Calculated properties

Formula & Symmetry & Theory & Remark & Result \\
\hline
CaB$_{2}$HfO$_{6}$ & R$\bar{3}$c & WC & - & unit cell volume (hexagonal axes) 674.1 Å³; number of formula units Z 6; volume per atom 11.24 Å³ \\
ZnAu$_{2}$O$_{4}$ & I4$_{1}$/amd & PBEsol & - & unit cell volume (Z = 4) 395.4 Å³ \\
TmIr$_{4}$B$_{4}$ & P4$_{2}$/n & PBE & - & unit cell volume (18 atoms) 230.4 Å³ \\
B1 sodium bromide & - & PBE & - & unit cell volume 220.0 Å³; number of atoms in the cell 8 \\
Al$_{4}$Ga$_{4}$P$_{3}$As$_{4}$Sb & Pm & GFN1-xTB (tight binding) & - & unit cell volume (16 atoms) 366.0 Å³ \\
tetrataenite (NiFe) & - & LDA & - & unit cell volume (Z = 1) 20.63 Å³; volume per atom 10.32 Å³ \\
Cu$_{2}$MoTe$_{5}$ & P1 & r2SCAN+rVV10 & - & unit cell volume 849.0 Å³; number of formula units Z 4; volume per atom 26.53 Å³ \\
MnPt2Sb & I4/mmm & SevenNet-0 (machine-learned potential) & doubtful: it relaxed to a cell whose proportions differ from the given one's by over 8% & unit cell volume (Z = 2) 135.6 Å³ \\
RhNi$_{4}$ & I4/m & r2SCAN & - & unit cell volume 113.2 Å³; number of atoms in the cell 10; volume per atom 11.32 Å³ \\
MnMoO4 & P-1 & r2SCAN+U & - & unit cell volume 343.9 Å³; number of formula units Z 4 \\
Ge$_{4}$SeTe$_{3}$ & Cmmm & PBEsol & - & unit cell volume 394.3 Å³; number of atoms in the cell 16 \\
OsRuSb$_{4}$ & P2/m & PBEsol & - & unit cell volume (Z = 1) 126.9 Å³ \\
LiMgPdCd & F$\bar{4}$3m & PBEsol & - & unit cell volume 264.3 Å³; number of formula units Z 4; volume per atom 16.52 Å³ \\
CsInO$_{2}$ & R$\bar{3}$m & r2SCAN & - & unit cell volume (hexagonal axes) 205.2 Å³; number of formula units Z 3; volume per atom 17.10 Å³ \\
BAsH$_{2}$ & P3m1 & r2SCAN & - & unit cell volume (Z = 1) 51.64 Å³ \\
Cs2NaYCl6 & Fm-3m & PBEsol & - & unit cell volume (Z = 4) 1210 Å³ \\
Hf$_{4}$Se$_{3}$S & C2 & Hartree-Fock & - & unit cell volume 323.2 Å³; number of formula units Z 2 \\
HfTeH$_{2}$ & R$\bar{3}$m & SCAN+rVV10 & - & unit cell volume (hexagonal axes, 24 atoms) 346.4 Å³ \\
Cu4CdHgI8 & Amm2 & PBEsol & - & unit cell volume (28 atoms) 887.6 Å³; volume per atom 31.70 Å³ \\
BeZnCd4Se6 & Cm & PET-OMAD-S (machine-learned potential) & - & unit cell volume 596.3 Å³; number of formula units Z 2; volume per atom 24.84 Å³ \\
Co3NiGa2 & P-3m1 & PBEsol & - & unit cell volume (Z = 1) 66.43 Å³; volume per atom 11.07 Å³ \\
Ca$_{2}$CuAs$_{2}$ & C2/m & r2SCAN & - & unit cell volume (Z = 4) 441.8 Å³ \\
NbMo$_{5}$ & Cmmm & PET-OMat-S (machine-learned potential) & - & unit cell volume (Z = 2) 194.0 Å³; volume per atom 16.16 Å³ \\
Co6PdRu & Pmm2 & r2SCAN-L & - & unit cell volume 94.83 Å³; number of formula units Z 1 \\